DFT results

CaTi2O2(PO4)2 (space group Fdd2) / HSE06 / computed electronic band gap 4.36 eV
ZrFeSi (space group Pnma, no. 62) / r²SCAN / net magnetization 0.67 Bohr magnetons per atom
Cu2Al2TeSeS2 (space group P1, no. 1) / LDA / effective mass of electrons 0.18 m_0
Rh2P(110)/InGaSb2(100) [zincblende (110)] interface / r2SCAN+rVV10 (remark: this method failed a lab check: work of separation) / work of interfacial separation 1.85 J m⁻²
CaAg2Ge2 (space group Fmmm, no. 69) / r²SCAN / lattice constant a 6.103 Å / lattice parameter b 6.110 Å / c-axis lattice parameter 10.92 Å / crystallographic density Dx 6.543 g/cm3 / ⟨dNN⟩ 2.673 Å / average distance between Ag and its 4 nearest neighbours 2.647 Å
Lu2(CN2)3 (space group R32, no. 155) / r²SCAN / C11 91.8 GPa / C12 56.7 GPa / C13 86.2 GPa / C33 309 GPa / C44 28.3 GPa / C14 -1.6 GPa
SrNi4P2 (space group Cmmm, no. 65) / r²SCAN / n(Ni 3d) per atom summed over filled states 8.9 / occupied Ni 3d band center relative to the Fermi level -2.03 eV / n(P 3p) per atom summed over filled states 4.1 / occupied P 3p band center relative to the Fermi level -4.44 eV
ScMg2Ni (space group Cmcm, no. 63) / r²SCAN / E_form -0.17 eV atom⁻¹
La12Ni6Au (space group Im-3, no. 204) / r²SCAN / E_form -0.29 eV atom⁻¹
GeSeS (space group Pmm2), at 600 K / r2SCAN+rVV10 / frequency at which the normalised accumulated lattice thermal conductivity for 100 nm crystallites reaches 50% 71 cm-1 / frequency at which the normalised accumulated lattice thermal conductivity for 100 nm crystallites reaches 90% 140 cm-1
CrCoP2 (space group Pmc21, no. 26) / r²SCAN / (ρλ)_max (worst transport axis) 50.8 ×10⁻¹⁶ Ω m²
In5Al2Sb7 (space group Imm2, no. 44), Si_{Sb} (site 3 of 4), 1/14 substitution / HSE06 (remark: doubtful: it includes the strain energy of another functional's geometry) / energy of substitution 1.46 eV
Ti2Se(100)/LiCl(100) interface / r2SCAN+rVV10 (remark: this method failed a lab check: work of separation) / work of interfacial separation 0.634 J m⁻²
LaAg2Ga2 (space group I4/mmm, no. 139) / r²SCAN / mean Bader basin volume V_Bader of La 23.4 Å^3 / mean Bader basin volume V_Bader of Ag 21.6 Å^3 / mean Bader basin volume V_Bader of Ga 19.3 Å^3
CaPd3P (space group Aea2, no. 41) / r²SCAN / mean atomic volume 17.8 Å3/atom
Sr3Bi2 (space group R-3, no. 148) / r2SCAN+rVV10 / Sr-projected ⟨ωph⟩ 97 cm-1 / Bi-projected ⟨ωph⟩ 68 cm-1
La2GeSi3 (space group Pmm2, no. 25) / r²SCAN / interband imaginary permittivity ε″ at 0.5 eV 66 / interband imaginary permittivity ε″ at 0.75 eV 43 / interband imaginary permittivity ε″ at 1 eV 39 / interband imaginary permittivity ε″ at 1.25 eV 31 / interband imaginary permittivity ε″ at 1.5 eV 25 / interband imaginary permittivity ε″ at 2 eV 15
Cd2GeAs4(001)/WO3(001) interface / r2SCAN+rVV10 / work of interfacial separation 0.31 J m⁻² / minimum distance across the interface d_min 1.78 Å / interface dipole Δ -1.88 eV
HfTa2C3 (space group P-3m1, no. 164) / PBEsol / mean atomic volume 11.3 Å3/atom
RhAsS (space group Pca21) / HSE06 / computed lowest direct bandgap 2.302 eV
Zr12ZnAl3 (space group P4/mmm, no. 123) / r²SCAN / C11 151 GPa / C12 76.0 GPa / C13 75.6 GPa / C33 150 GPa / C44 71.7 GPa / C66 73.2 GPa
BaRhZn4 (space group Pmma) / r²SCAN / interband imaginary permittivity ε″ at 3 eV 9.2 / interband imaginary permittivity ε″ at 5 eV 5.3
CuMg2Co3O8 (space group R3m, no. 160) / HSE06 / max. abs. magnetic moment per Cu atom (within atomic spheres) 0.85 Bohr magnetons / max. abs. magnetic moment per O atom (within atomic spheres) 0.24 Bohr magnetons
NdFe4P12 (space group Im-3, no. 204) / r²SCAN / 450 nm reflectance 46 % / 550 nm reflectance 46 % / 633 nm reflectance 48 % / 650 nm reflectance 48 %